Computed values

a-ZrSiO4, point defect Ge(Si) by DFT-HSE06 (remark: this method missed its lab check; a learned potential made the glass; often inside a band) => standard deviation over sites of the vertical level above valence band (charge -1 to -2) 0.51 eV
tetragonal Bi2ClO4Y in P4/mmm, free carriers (electrons) by r²SCAN + spin-orbit coupling => Seebeck coefficient at 300 K (doping 1e+18 per cm³) -350 μV/K, Seebeck coefficient at 300 K (doping 1e+19 per cm³) -166 μV/K, Seebeck coefficient at 300 K (doping 1e+20 per cm³) -48 μV/K
orthorhombic AsPRu in Pmn2_1, free carriers (electrons) by HSE06 + spin-orbit coupling => Seebeck coefficient at 300 K (doping 1e+18 per cm³) -481 μV/K, Seebeck coefficient at 300 K (doping 1e+19 per cm³) -290 μV/K, Seebeck coefficient at 300 K (doping 1e+20 per cm³) -130 μV/K, Seebeck coefficient at 300 K (doping 1e+21 per cm³) -33 μV/K
monoclinic C8H8Br2CoN2S2(010) surface in C2/c, terminated by 2 Br over 4 H by r²SCAN+rVV10 => outer atoms move out from slab middle (Br) 0.01 Å
monoclinic O2Zr in P2_1/c, free carriers (electrons) by HSE06 + spin-orbit coupling => Seebeck coefficient at 300 K (doping 1e+18 per cm³) -603 μV/K, Seebeck coefficient at 300 K (doping 1e+19 per cm³) -405 μV/K, Seebeck coefficient at 300 K (doping 1e+20 per cm³) -214 μV/K, Seebeck coefficient at 300 K (doping 1e+21 per cm³) -69 μV/K
cubic Au3Sb4Tm3 in I-43d by DFT-r2SCAN => distance to the next valence band 0.00 eV
orthorhombic B4BaO7 in Pnma, free carriers (electrons) by HSE06 + spin-orbit coupling => Seebeck coefficient at 600 K (doping 1e+18 per cm³) -697 μV/K, Seebeck coefficient at 600 K (doping 1e+19 per cm³) -498 μV/K, Seebeck coefficient at 600 K (doping 1e+20 per cm³) -302 μV/K, Seebeck coefficient at 600 K (doping 1e+21 per cm³) -117 μV/K
monoclinic ordered Rb0.5Na0.5TlCl2 in P2/m by r²SCAN+rVV10 => hole mass (at 7° from c) 1.3 m_e, hole mass (along b) 2.8 m_e, hole mass (at 7° from the normal to the bc plane) 3.2 m_e
monoclinic C2HgN2S2 in C2/m by rev-vdW-DF2 => electron effective mass 0.90 electron masses
trigonal Ba2CoO2S2Zn in P3m1, +3.6% biaxial strain in the (0001) plane by MACE-MPA-0 (machine-learned potential) => volume 23.0 Å³ per atom
rhombohedral FeO24P6Ti3 in R3 by r²SCAN+U => other spins edge below the valence band top 0.16 eV, other spins edge above the conduction band bottom 3.32 eV
B-Ta2O5 in C2/c, Sc on Ta's site by r²SCAN with HSE06 band edges (remark: further charges may be stable) => zero phonon line (electron capture at charge -1) 3.54 eV, relaxation energy (electron capture at charge -1) 1.44 eV, mean phonon energy (electron capture at charge -1) 53 meV, lower bound on the Huang Rhys factor (electron capture at charge -1) 27.4, classical barrier to nonradiative capture (electron capture at charge -1) 0.77 eV, emission peak if radiative (electron capture at charge -1) 2.10 eV